First-principles data

tetragonal AlIn₄Sb₅ (space group I4̄) by PBE -> conventional cell volume 702.4 Å³, number of formula units Z 2
monoclinic Br₆GaNaZn₂ (space group C2/c) by r2SCAN+rVV10 -> conventional cell volume 1196 Å³, number of formula units Z 4, volume per atom 29.89 Å³
hexagonal Cl₆Cs₂Po (space group P6₃mc) by r2SCAN+rVV10 -> conventional cell volume 569.2 Å³, number of atoms in the cell 18
orthorhombic AgNpRbS₃ (space group Cmcm) by r2SCAN+rVV10 -> conventional cell volume 612.5 Å³, number of formula units Z 4
tetragonal Mo₂Ta (space group P4/mmm) by PBEsol -> conventional cell volume 95.91 Å³, number of atoms in the cell 6
cubic BiNiO₃ (bismuth nickelate) (space group Pm3̄m) by SevenNet-l3i5 (machine-learned potential) -> conventional cell volume (Z = 1) 55.05 Å³
orthorhombic TlI₃ (thallium(I) triiodide) (space group Pmma) by r2SCAN+rVV10 -> conventional cell volume (Z = 2) 324.9 Å³
full-Heusler Co₂GaV by r2SCAN0 -> conventional cell volume 200.5 Å³, number of formula units Z 4
tetragonal Ba₆O₁₈Ta₃WZn₂ (space group I4/mmm) by r2SCAN -> conventional cell volume (60 atoms) 823.2 Å³
monoclinic Co₂FeSe₄ (space group C2/m) by PBEsol -> conventional cell volume (Z = 2) 214.5 Å³
cubic AlIn₇ (space group Fm3̄m) by r2SCAN -> conventional cell volume 802.6 Å³, number of formula units Z 4
orthorhombic AsSY (space group Pnma) by r2SCAN+rVV10 -> conventional cell volume 247.1 Å³, number of formula units Z 4